zircon-type scandium(III) phosphate (space group I4_1/amd, tetragonal), Hf substitutional on Sc (Hf_Sc)
functional: r2SCAN with HSE06 band edges
remark: further charges may be stable
transition level above valence band (+1/0): 5.68 eV
transition level below conduction band (+1/0): 1.01 eV

Ca4P6O19 (space group P-1, triclinic), S substitutional on O (S_O), site 2i at 0.18 0.97 0.44
functional: DD-RSH-CAM
transition level above valence band (+2/+1): 2.76 eV
transition level below conduction band (+2/+1): 7.37 eV
transition level above valence band (+1/0): 3.04 eV
transition level below conduction band (+1/0): 7.09 eV
transition level above valence band (0/-2): 6.75 eV
transition level below conduction band (0/-2): 3.38 eV

zinc-blende InP (space group F-43m), S on P's site next to a vacancy of P
functional: hybrid DFT (HSE06)
remark: the host may rearrange around S_P–v_P(0)
transition level above valence band (+2/0): 0.83 eV
transition level below conduction band (+2/0): 0.52 eV

hafnium zirconate (space group Pc, monoclinic), Ti–Y complex (Ti_Hf–Y_Zr), an ordered alloy
functional: hybrid DFT (HSE06)
remark: the host may rearrange around Ti_Hf–Y_Zr(+1)
transition level above valence band (+1/0): 0.62 eV
transition level below conduction band (+1/0): 4.96 eV

indium gallium zinc oxide (space group P2/m, monoclinic), N–Sn complex (N_O–Sn_Ga), an ordered alloy
functional: hybrid DFT (HSE06)
remark: the host may rearrange around N_O–Sn_Ga(+3)
transition level above valence band (+3/+1): 0.47 eV
transition level below conduction band (+3/+1): 2.51 eV

BaSbO2Cl (space group Cmcm), Fe on Sb's site
functional: r2SCAN with HSE06 band edges
transition level above valence band (+1/0): 0.37 eV
transition level below conduction band (+1/0): 3.61 eV
transition level above valence band (0/-1): 2.20 eV
transition level below conduction band (0/-1): 1.78 eV

SbP5O14 (space group Pnma), Cl on O's site, site 8d at 0.01 0.63 0.16
functional: hybrid DFT (HSE06)
transition level above valence band (+1/-1): 3.35 eV
transition level below conduction band (+1/-1): 2.98 eV

NdBi2O4I (space group P4/mmm, tetragonal), I vacancy (V_I)
functional: hybrid DFT (HSE06)
remark: 4f levels left out
transition level above valence band (+1/0): 2.04 eV
transition level below conduction band (+1/0): 0.00 eV